ScS in No. 194 by r²SCAN -> fraction of daylight transmitted by a 10-nm-thick film 61 %, hyperbolic spectral bandwidth Δ(ħω) 0.00 eV, absorptive part ε2 of the interband dielectric function averaged from 800 to 2500 nm 20